Calculated properties

r2SCAN meta-GGA gives MgScNpO6 in P-31c a cell volume V (Z = 2) of 217.8 Å³ and a volume per atom of 12.10 Å³. PET-OMat-S+D3(BJ) (machine-learned potential) gives gamma-InSe in R3m a cell volume V (hexagonal axes, Z = 6) of 351.5 Å³.